Calculated properties

HISS gives InGa2BN4 (#6) a conventional cell volume of 84.82 Å³ and a number of formula units Z of 1.